Calculated properties

Task: estimate the r2SCAN result for cubic AgRa2IO6 in #225.
Answer: EFG Vzz (Ag) 0.00 ×10²¹ V/m², EFG Vzz (Ra) 0.00 ×10²¹ V/m², EFG Vzz (I) 0.00 ×10²¹ V/m², EFG Vzz (O) 15.0 ×10²¹ V/m², oxygen electric field gradient (EFG) asymmetry parameter 0.00 and O NQCC (absolute value) 9.26 MHz

Q: What does r2SCAN give for ScCoRuP2 in I-4m2?
A: The EFG Vzz (Sc) is -1.17 ×10²¹ V/m², the scandium electric field gradient (EFG) asymmetry parameter is 0.00, the Sc NQCC (absolute value) is 6.21 MHz, the highest pure quadrupole resonance frequency of scandium is 1.33 MHz, the EFG Vzz (Co) is -1.80 ×10²¹ V/m² and the cobalt electric field gradient (EFG) asymmetry parameter is 0.00.

Q: What does r2SCAN+rVV10 give for tetragonal ThSiTe in #139?
A: The EFG Vzz (Te) is -0.85 ×10²¹ V/m² and the tellurium electric field gradient (EFG) asymmetry parameter is 0.00.

Q: What does r2SCAN+rVV10 give for monoclinic TcLa4Cl5 in #12?
A: The EFG Vzz (Tc) is 22.2 ×10²¹ V/m², the technetium electric field gradient (EFG) asymmetry parameter is 0.96, the Tc NQCC (absolute value) is 69.2 MHz and the highest pure quadrupole resonance frequency of technetium is 10.6 MHz.